First-principles data

formula & space group & case & method & remark & result \\
\hline
Ge3Cl2Br4 & P-3m1, #164 & - & HLE17 & - & theoretical band gap 3.12 eV \\
BaSrLuBiO6 & Pc, #7 & - & r²SCAN+rVV10 & - & G-modulus 71 GPa; Young modulus 182 GPa \\
monoclinic Cu2SiS3 & - & - & r2SCAN meta-GGA & - & Raman shift of the strongest line 500 cm⁻¹; area fraction of the most intense Raman line in per cent 34; scattering efficiency of the most intense Raman band 5000 ×10⁻⁹ per cm per sr; spectrally integrated Raman efficiency (all bands) 15000 ×10⁻⁹ per cm per sr; mean optical dielectric constant 8.04 \\
Cs2NaYCl6 & Fm-3m, #225 & - & r²SCAN+rVV10 & - & stiffness coefficient c11 50.9 GPa; stiffness coefficient c12 11.4 GPa; stiffness coefficient c44 11.4 GPa \\
RuB & Immm, #71 & 99Ru Mössbauer effect & r2SCAN meta-GGA & - & Ru Mössbauer isomer shift with respect to ruthenium metal -0.29 mm/s; electric quadrupole interaction parameter eQV_zz for ruthenium 0.51 mm/s; EFG tensor eigenvalue Vzz for Ru 6.59 ×10²¹ V/m²; EFG asymmetry parameter η at the Ru site 0.37 \\
Fm-3m Au(111) on P63/mmc Ti3AlC2(0001) & - & - & r²SCAN+rVV10 & - & interfacial work of separation 4.29 J m-2; shortest interatomic distance across the interface 2.62 angstrom; Φ(Au) − Φ(Ti3AlC2) 0.409 eV \\
Sr2FeAs2O6 & C2/m, #12 & neutral interstitial O, 33-atom supercell, elemental reference states & HSE06 hybrid DFT & doubtful: it includes the strain energy of another functional's geometry & formation energy E_f -1.63 eV \\
ordered Hf0.25Zr0.75Fe2 & R3m, #160 & - & r2SCAN meta-GGA & - & shortest Fe–Fe bond length 2.49 angstrom; Zr–Fe nearest-neighbor distance 2.92 angstrom; Hf–Fe nearest-neighbor distance 2.93 angstrom \\
K3AgMn2Cl8 & P-3m1, #164 & - & r²SCAN with spin–orbit coupling & - & MCA constant -0.060 MJ/m³; magneto-crystalline anisotropy energy E_MCA -0.074 meV per magnetic atom \\
CrNb3S6(0001) & P6322, #182 & top layer half a layer of Cr, then 3 S & r2SCAN meta-GGA & - & vacuum work function 4.16 eV \\
zinc-blende InP & F-43m & Be on In's site next to Mg on In's site & r2SCAN meta-GGA & - & binding energy of the complex ((Be_In–Mg_In)[-2] from Be_In[-1] + Mg_In[-1], positive = bound) -0.29 eV \\
CsYCuBr5 & C2/c, #15 & - & r²SCAN+rVV10 & - & E above hull 70 meV atom⁻¹; cohesive energy 3.73 eV per atom; calculated density 4.15 g/cm³ \\